Simulation summary

formula & space group & method & result \\
\hline
Zn$_{3}$Y$_{2}$Ge & Fmmm & DFT (r2SCAN) & nearest-neighbour spacing d(Zn–Zn) 2.46 angstrom; d$_{NN}$(Zn–Ge) 2.51 angstrom; d$_{NN}$(Y–Zn) 3.08 angstrom; d$_{NN}$(Y–Ge) 3.10 angstrom \\
PdSe & P42/mbc & DFT (r2SCAN) & ratio of bulk modulus to shear modulus 4.23; longitudinal acoustic velocity 4.22 km/s; shear wave velocity 1.79 km/s; average elastic wave velocity v$_{m}$ 2.03 km/s; Debye temperature 222 K; κ$_{min}$ 0.59 W/m·K \\
TiRuAs & Ima2 & DFT (r2SCAN) & elastic tensor component C$_{11}$ 268 GPa; elastic tensor component C$_{12}$ 148 GPa; elastic tensor component C$_{13}$ 150 GPa; elastic tensor component C$_{22}$ 297 GPa; elastic tensor component C$_{23}$ 156 GPa; elastic tensor component C$_{33}$ 344 GPa \\
AgRbSiCl$_{6}$ & P312 & hybrid DFT (HSE06) & average electron effective mass 0.66 mₑ \\